First-principles data

copper aluminate (I41/amd, tetragonal) (double counting: following, bands: r2scan, kelvin: 600) was studied in r²SCAN+DMFT at 600 K, where its magnetic-ion PDOS normalized to the total DOS at the poorer DMFT gap edge (0 when the gap is absent or determined by a wide band) equals 61 %. Mg2TiVN4 (R-3m, rhombohedral) (double counting: following, bands: r2scan, kelvin: 600) was studied in r²SCAN+DMFT at 600 K, where its magnetic-ion PDOS normalized to the total DOS at the poorer DMFT gap edge (0 when the gap is absent or determined by a wide band) equals 0.00 %.